Calculated properties

We ran PET-MAD-S 1.6 (machine-learned potential) on WZr$_2$HfCl$_{12}$ (R-3m, rhombohedral) and found that its unit-cell volume (hexagonal axes) is 1446 Å³ and its number of formula units Z is 3. We ran rev-vdW-DF2 on α-SnSe (Pnma) and found that its unit cell volume (Z = 4) is 218.0 Å³. When gallium tantalate (GaTaO$_4$) (Cmmm, orthorhombic) is calculated with PET-OMat-S (machine-learned potential), the unit cell volume is 135.9 Å³ and the number of formula units Z is 2. When PtCo$_2$La$_5$ (I4/mcm, tetragonal) is calculated with DFT (r2SCAN), the volume of the conventional unit cell is 813.8 Å³, the number of formula units Z is 4 and the volume per atom is 25.43 Å³. We ran DFT (r2SCAN) on Pt$_3$Co$_{13}$ (Imm2, orthorhombic) and found that its unit-cell volume (32 atoms) is 374.4 Å³. We ran DFT (r2SCAN) on Li2AuSb (F-43m) and found that its unit cell volume (16 atoms) is 280.3 Å³ and its volume per atom is 17.52 Å³. When LuLiCl$_4$ (I4$_1$/a, tetragonal) is calculated with DFT-LDA, the conventional cell volume (Z = 4) is 486.9 Å³. We ran SevenNet-0+D3(BJ) (machine-learned potential) on TiZr$_2$HfSe$_8$ (I-42m, tetragonal) and found that its unit cell volume is 544.6 Å³, its number of atoms in the cell is 24 and its volume per atom is 22.69 Å³.